CsScHgF₆ [P312], neutral O interstitial, 27-atom cell, from the pure elements by DFT (PBEsol) => energy of formation 2.06 eV
Nb₂SnC MAX phase [P6₃/mmc], neutral vacancy on the C sublattice, C-rich by r2SCAN meta-GGA => energy of formation 2.17 eV
Sc₆Ru₅Fe [Immm], neutral antisite Fe on the Ru sublattice (site 3 of 3), 24-atom cell, from the pure elements by HSE06 hybrid DFT (remark: doubtful: it includes the strain energy of another functional's geometry) => energy of formation 1.32 eV
HfZr₂MoN₄ [P3m1], neutral antisite Zr on the Hf sublattice, 32-atom cell, from the pure elements by DFT (PBEsol) => energy of formation -0.13 eV
Sc4TeSe3 [Pmmm], neutral Sc vacancy (site 3 of 3), 32-atom cell, from the pure elements by PET-OMat-S (machine-learned potential) => energy of formation 0.08 eV
TaSi₂C₃ [I-4m2], neutral H interstitial, 30-atom cell, from the pure elements by r2SCAN meta-GGA => energy of formation 0.40 eV
ordered W₀.₅Mo₀.₅S₂ [Pmma], neutral vacancy on the S sublattice, S-rich by HSE06+D3 => energy of formation 3.42 eV
Sr₂Pd₄GeAs₃ [P-4m2], neutral vacancy on the Pd sublattice (site 1 of 3), 30-atom cell, from the pure elements by HSE06 hybrid DFT (remark: doubtful: it includes the strain energy of another functional's geometry) => energy of formation 1.50 eV
Ti₃V₂CN₄ [I4mm], neutral vacancy on the vanadium sublattice (next to 6 N), 50-atom cell, from the pure elements by r2SCAN meta-GGA => energy of formation 1.31 eV
CaNi₃Al₂ [P6/mmm], neutral antisite Al on the Ni sublattice, 36-atom cell, from the pure elements by DFT (PBEsol) => energy of formation 0.67 eV
Na₄NiTeO₆ [P-1], neutral vacancy on the Na sublattice (site 5 of 5), 48-atom cell, from the pure elements by SCAN+rVV10 (remark: doubtful: it includes the strain energy of another functional's geometry) => energy of formation 3.56 eV
V₂ReMoS₈ [Pmm2], neutral H interstitial, 24-atom cell, from the pure elements by DFT-LDA (remark: doubtful: it includes the strain energy of another functional's geometry) => energy of formation -0.31 eV